Computed values

GaCd$_2$AgSe$_4$ in Cm, no. 8; r2SCAN+rVV10; stiffness coefficient c$_{44}$: 14.3 GPa; stiffness coefficient c$_{55}$: 15.7 GPa; stiffness coefficient c$_{66}$: 12.1 GPa; stiffness coefficient c$_{15}$: 9.2 GPa; stiffness coefficient c$_{25}$: -1.3 GPa; stiffness coefficient c$_{35}$: -0.1 GPa
Ag4CuF7 in C2/m; DFT-r2SCAN; magnetic moment: 0.2 μB per atom
EuAl3CmO7 in Cmm2; DFT-r2SCAN; average Eu Bader charge: 1.65 e; average Al Bader charge: 2.55 e; average Bader charge of Cm: 2.17 e; average O Bader charge: -1.64 e
In$_4$As$_3$P in Pmm2, no. 25, point defect Cu$_{\mathrm{In}}$; the study of a defect (r2SCAN+rVV10, against HSE06's band edges); formation energy of the defect with the Fermi level at mid-gap, under growth conditions that favour it: 1.54 eV; formation energy of the defect on its preferred site (Fermi level at midgap, most favourable chemical potentials): 1.54 eV
ScErNa$_2$Te$_4$ in P2/m, no. 10; r2SCAN+rVV10; CBM effective mass: 0.63 m_0
Ni4MnY in F-43m; DFT-r2SCAN; Y magnetic moment: -0.07 μ_B; Mn magnetic moment: 4.14 μ_B; Ni magnetic moment: 0.45 μ_B
Au$_2$O$_3$ in Fdd2, no. 43, point defect V$_{\mathrm{O}}$, Wyckoff site 8a, x = 0, y = 0, z = 0.06; r2SCAN with HSE06 band edges; unpaired electron count at charge 0: 0.00; unpaired electron count at charge -1: 1
CoMnZrHf in P4mm, no. 99; DFT-r2SCAN; ρλ along the worst axis: 78.2 ×10⁻¹⁶ Ω m²
ZnSO$_4$(111) surface in Cmcm, no. 63, outermost layer a half-occupied layer of Zn, subsurface O, from the bulk band edges; DFT-r2SCAN; CBM depth below vacuum: 3.7 eV
Ba3Ta5O15 in P4/mbm; DFT-r2SCAN; modulus of elasticity in shear: 109 GPa; Young's modulus E: 273 GPa
CrSr$_2$NaF$_8$ in P2$_1$/c, no. 14; r2SCAN+U; stiffness coefficient c$_{46}$: 4.0 GPa
Cs3Ge2Br7 in I4/mmm; r2SCAN+rVV10 shifted to the HSE06 gap; calculated absorption threshold measured from the band-gap energy: 0.00 eV; energy at which direct absorption first reaches 10 per micrometre: 2.14 eV; direct optical absorption coefficient α at λ = 589 nm: 7.1 per μm; theoretical maximum power conversion efficiency of a 0.5 μm thick solar cell from direct absorption: 32.7 %
BaSi$_2$ in P6/mmm, no. 191, -1% [11-20] uniaxial strain; MACE-MPA-0 (machine-learned potential); frequency of the lowest Γ-point optical mode (negative values denote imaginary frequencies): -100.2 cm⁻¹
AlIn$_2$N$_3$ in Cmc2$_1$, no. 36; DFT-PBEsol; formation energy per atom: -0.5 eV/atom
Sr4SiGeO8 in F222, +1.5% shear strain between [100] and [001]; DFT-PBEsol; frequency of the lowest Γ-point optical mode (negative values denote imaginary frequencies): 69.75 cm⁻¹
Sr3Mn2ZrO9 in P-3m1; r2SCAN+U shifted to the HSE06 gap; energy at which direct absorption first reaches 1 per micrometre: 3.47 eV; calculated absorption threshold measured from the band-gap energy: 0.34 eV; energy at which direct absorption first reaches 10 per micrometre: 3.74 eV; direct optical absorption coefficient α at λ = 589 nm: 0.00 per μm; theoretical maximum power conversion efficiency of a 0.5 μm thick solar cell from direct absorption: 1.4 %
ZrHfO$_4$ in Pc, no. 7, Sc$_{\mathrm{Hf}}$–Si$_{\mathrm{Hf}}$ center, ordered alloy; PBE0 (remark: some electrons of Sc_Hf–Si_Hf(-3) may be the host's own; some electrons of Si_Hf(-2) may be the host's own); complex binding energy (Sc$_{\mathrm{Hf}}$′ + Si$_{\mathrm{Hf}}$′′ -> (Sc$_{\mathrm{Hf}}$-Si$_{\mathrm{Hf}}$)′′′, positive means attraction): -0.15 eV
GaRu$_6$Zr$_5$ in Immm, no. 71; DFT-r2SCAN; absorption cross section per unit volume of a small sphere in water from 400 to 700 nm: 8.4 μm²/μm³; absorption cross section per unit volume of a small sphere in water from 700 to 1350 nm: 3.6 μm²/μm³
LiAlTe2 in I-42d; GW (G0W0@HSE06); calculated energy gap: 3.9 eV
Co$_3$Si$_2$P$_4$(102) surface in P2$_1$/c, no. 14; DFT-r2SCAN; surface energy σ: 1.4 J/m^2
CrK$_2$CsF$_6$ in P2$_1$/c, no. 14; r2SCAN+U; average Cs Bader charge: 0.93 e; average K Bader charge: 0.90 e; average Cr Bader charge: 2.05 e; average F Bader charge: -0.79 e
AgNiCo$_4$ in Amm2, no. 38; EAM (force field); mean atomic volume: 12 Å³/atom
AlHgSeBr in P3m1, no. 156; r2SCAN+SOC; magnitude of the valence-band spin splitting: 13 meV; spin-splitting energy ΔE (CB): 0.00 meV; spin-splitting coefficient α$_{CB}$: 0.12 eV Å
Ga$_3$Ni$_2$Sr$_3$ in Cmcm, no. 63; DFT-r2SCAN; spectral reflectance R(λ) at 450 nm: 48 %; spectral reflectance R(λ) at 550 nm: 56 %; spectral reflectance R(λ) at 633 nm: 57 %; spectral reflectance R(λ) at 650 nm: 57 %